DFT results

r2SCAN meta-GGA predicts that Sr4CaSi2 (Pmc21) has a unit cell volume (56 atoms) of 1970 Å³ and a volume per atom of 35.17 Å³.